Calculated properties

## bromine mononitrate (space group P2<sub>1</sub>2<sub>1</sub>2<sub>1</sub>)
HSE results
calculated least direct gap: 3.67 eV
calculated band gap with spin-orbit coupling: 3.60 eV

## AgNi4S8 (space group F-43m)
r²SCAN results
volume: 17.3 Å³ per atom

## LaFe4Al8 (space group I4/mmm), spins alternating (110) planes
DFT-LDA results
density of states within about 0.4 eV of the Fermi level: 0.691 states/eV per atom
largest spin moment on one atom: 1.381 μB

## NaAcBe<sub>2</sub>H<sub>8</sub> (space group P-3)
r²SCAN results
electrons per atom (filled shells, Ac 6d): 1.6
band centre from the valence band top (filled shells, Ac 6d): -1.86 eV
electrons per atom (filled shells, Ac 5f): 0.5
band centre from the valence band top (filled shells, Ac 5f): -0.80 eV
electrons per atom (filled shells, H 1s): 1.1
band centre from the valence band top (filled shells, H 1s): -1.49 eV

## yttrium dititanate (space group Cmc2<sub>1</sub>)
r²SCAN results
strongest Raman line: 888 cm-1
strongest Raman line percent of area: 9
strongest Raman line efficiency: 170 ×10⁻⁹ per cm per sr
total Raman efficiency: 1900 ×10⁻⁹ per cm per sr
mean electronic permittivity: 4.81

## Li<sub>3</sub>LaSm<sub>2</sub>Se<sub>6</sub> (space group C2/m)
r²SCAN shifted to the HSE06 gap results
refractive index at 589 nm (perpendicular to the ab plane): 2.58
refractive index at 589 nm (along a): 2.71
refractive index at 589 nm (along b): 2.71

## amorphous Si58Mg34Ca8 oxynitride with 24% N
r²SCAN+rVV10 results
remark: a learned potential made the glass
density: 2.76 g/cm³

## Cu2MnI4 (space group P-42m)
r²SCAN+U+rVV10 results
energy above hull: 45 meV/atom
density: 5.21 g/cm³
formation energy with spin-orbit coupling: -0.412 eV/atom

## Li<sub>3</sub>O (space group P-3m1)
r²SCAN results
density: 1.34 g/cm³
energy above competing phases: 13 meV/atom
cohesive energy: 3.37 eV/atom
states at Fermi level: 0.12 per eV per atom

## CaCu2O4 (space group I41/a)
phonons at Γ and the response to a field (r²SCAN) results
static permittivity, as AMSET was given it: 11.6
polar phonon's effective energy: 47 meV

## praseodymium oxytelluride (space group I4/mmm), O interstitial
HSE results
remark: further charges may be stable; 4f levels left out
transition level above valence band (0/-2): 1.21 eV
transition level below conduction band (0/-2): 1.15 eV

## Zr<sub>3</sub>RhIrIn<sub>3</sub> (space group P-6)
r²SCAN results
permittivity at 633 nm (ε1): 0.77
permittivity at 633 nm (ε2): 26

## orthorhombic europous iodide (space group Pbca), (001) facet, 8.1-Å-thick slab
r²SCAN results
largest spin moment on one atom: 6.986 μB

## TlScF<sub>6</sub> (space group R-3), at 10 GPa
HSE06+BSE results
binding energy of the lowest direct exciton: 1.304 eV
energy of the lowest bright exciton: 5.193 eV
refractive index at 589 nm with excitons: 1.735

## FePt<sub>4</sub>Pd<sub>4</sub> (space group I4/mmm)
GGA-PBEsol results
volume: 14.5 Å³ per atom

## BeZn<sub>3</sub>S<sub>4</sub> (space group Amm2)
SevenNet-0 (machine-learned potential) results
volume: 18.8 Å³ per atom